Computed values

| Formula | Symmetry | Method | DOS at the Fermi level [per eV per atom] |
|---|---|---|---|
| AgAl4Ga3Sr2 | P-4m2, #115 | r²SCAN | 0.24 |
| CoGa2LaRh | P21/m, #11 | r²SCAN | 0.58 |
| Ag4MgSc3 | P4/mmm, #123 | r²SCAN | 0.66 |
| AlS5SnSr2 | Cmc21, #36 | r²SCAN | 0.30 |
| Ra2YCo3O7 | P2/m | r²SCAN+U | 0.067 |
| ordered Hf2In0.5Al0.5 | C2/m, #12 | r²SCAN | 0.46 |
| Bi4Pd4Zr3 | Pm, #6 | r²SCAN | 0.30 |
| Co2FePt | I4/mmm, #139 | r²SCAN | 0.71 |